ZrTiNi2H6 (Amm2, no. 38) | r2SCAN | unit-cell volume 146.8 Å³ | number of formula units Z 2 | volume per atom 7.340 Å³